Simulation summary

crystal & symmetry & system & method & remark & result \\
\hline
Cs2 Np1 Pa1 Se4 & P2/m, No. 10 & - & r²SCAN+rVV10 & - & 6d-projected local density of states at the Fermi level per eV per protactinium atom 0.40; 5f-projected local density of states at the Fermi level per eV per protactinium atom 1.29; 6d-projected local density of states at the Fermi level per eV per neptunium atom 0.42; 5f-projected local density of states at the Fermi level per eV per neptunium atom 0.21; 4p-projected local density of states at the Fermi level per eV per selenium atom 0.037 \\
In2 Ti5 W1 & I4/mmm, No. 139 & - & r2SCAN & - & magnetic moment 0.00 μB/atom \\
Ga4Te3SSe2 & Cm & - & HSE06 & doubtful: the cell and its end members may not have kept one structure & formation energy referenced to the I41md phases of Ga$_2$S$_2$Se and Ga$_2$Te$_2$Se 7.550 meV per atom \\
PbGeSi3 & R3m & - & mBEEF & - & average DOS within approximately ±0.2 eV of the Fermi level 0.114 states/eV per atom \\
Y2FeC & Immm & spins ferromagnetic & GAM & doubtful & formation energy from the elements 0.24 eV/atom \\
CrNi5Pt6 & Immm & - & r2SCAN & - & volume magnetization μ$_{0M}$ 0.21 T; spin polarization P at the Fermi energy -68 % \\
Pt3 Zn7 & C2/m, No. 12 & - & r2SCAN & - & bulk modulus 151 GPa \\
Ga1 Rh3 Y2 & R-3m, No. 166 & - & r2SCAN & - & free-carrier plasma frequency 3.92 eV; Fermi velocity v$_F$ (rms) 4.84 ×10⁵ m/s; product of electrical resistivity ρ and carrier mean free path λ 16.3 ×10⁻¹⁶ Ω m²; lowest plasma frequency ω$_p$ 3.34 eV; largest principal plasma frequency 4.89 eV; product of resistivity and electron mean free path along the most favourable axis 11.7 ×10⁻¹⁶ Ω m² \\
Au4 Ca2 Sr1 Y1 & R-3m, No. 166 & - & r2SCAN & - & unscreened intraband plasma energy 4.88 eV; minimum Drude plasma frequency over polarization directions 4.44 eV; lowest plasmon energy 10.95 eV; plasmonic quality factor −ε$_1$/ε$_2$ at 633 nm 1.2; solar absorptance of an opaque sample 33 %; visible transmittance T$_{vis}$ at a film thickness of 10 nm 62 % \\
F9 K5 Np1 & Cmc2$_1$, No. 36 & - & r²SCAN+U & - & Np atomic magnetic moment μ(Np) 2.61 Bohr magnetons \\
La6 Mg23 Sb1 & Fm-3m, No. 225 & - & r2SCAN & - & g(E$_F$) 0.63 per eV per atom \\
P2 Pt1 Sc6 Se3 & C2/m, No. 12 & - & r2SCAN & - & resistivity–mean free path product along the worst axis 32.4 ×10⁻¹⁶ Ω m² \\
strontium stannate & R-3c, No. 167 & - & r2SCAN & - & closest Sn–O contact distance 2.05 Å; closest Sr–O contact distance 2.52 Å \\
amorphous Si92H8 at 2.391 g/cm³ & - & - & r²SCAN+rVV10 & a learned potential made the glass; this method failed its lab check; its conductivities tend to be low & κ$_{AF}$(600 K) 0.782 W m⁻¹ K⁻¹ \\
B2 Cu5 O10 Sn1 & P2$_1$/c, No. 14 & - & r2SCAN & - & electron DOS effective mass 1.2 mₑ; conduction band effective density of states N$_c$ at 300 K 3.3e+19 cm^-3; splitting between the lowest CB and the next like-spin CB 0.03 eV; energy distance to the bottom of the conduction band of opposite spin 0.16 eV; hole mass 4.7 mₑ; m*$_{DOS}$,h 3.5 mₑ \\
Ag1 F4 In1 & C2/c, No. 15 & - & r2SCAN & - & electron DOS effective mass 0.47 mₑ; conduction band effective density of states N$_c$ at 300 K 8e+18 cm^-3; energy separation between the two lowest conduction bands 4.15 eV; hole mass 16 mₑ; m*$_{DOS}$,h 22 mₑ; N$_v$ at 300 K 2.5e+21 cm^-3 \\
Mo1 Nb1 Sn4 & I4/mcm, No. 140 & - & r2SCAN & - & maximum spin moment within an atomic sphere 0.69 Bohr magnetons; energy change from the most favourable altermagnetic order to the most favourable competing order -36 meV per magnetic atom \\
Cu3 Ge2 Si1 Ti3 & P-62m, No. 189 & - & PBEsol & - & bulk modulus 154 GPa \\
Bi4(P2Se6)3 & P-1 & - & r²SCAN+rVV10 shifted to the HSE06 gap & - & long-wavelength refractive index 3.10; high-frequency dielectric constant ε$_∞$ 9.64; refractive index n (λ = 589 nm) 3.67; zero-frequency electronic birefringence Δn(0) 0.080; birefringence at 589 nm 0.159; lowest photon energy with direct absorption coefficient α$_{dir}$ ≥ 1 μm⁻¹ 2.23 eV \\
Pb2Si & P3m1 & - & r2SCAN & - & formation energy from the elements 0.37 eV/atom \\
Mg1 N6 Nb3 Sc2 & C2/m, No. 12 & - & r2SCAN & - & resistivity–mean free path product along the worst axis 39.4 ×10⁻¹⁶ Ω m² \\
YScO$_3$(110)/ScAl$_3$N$_4$(010) [wurtzite (11-20)] & - & - & r²SCAN+rVV10 & - & work of separation (WoS) 2.50 J/m²; shortest film–substrate distance 1.77 Å; interface dipole -0.80 eV \\
Au2 Ba1 Se4 Sn1 & Ama2, No. 40 & - & r²SCAN+rVV10 & - & formation energy relative to the convex hull 96 meV per atom; cohesive energy E$_c$ 3.75 eV/atom; crystallographic density D$_x$ 7.07 g/cc; DFT+SOC formation energy -0.717 eV/atom \\
As1 Ge2 P3 Zn2 & C2, No. 5 & vacancy on the As sublattice & HSE06 & - & (−1/0) defect level above the top of the valence band 0.64 eV; (−1/0) defect level below the bottom of the conduction band 1.16 eV \\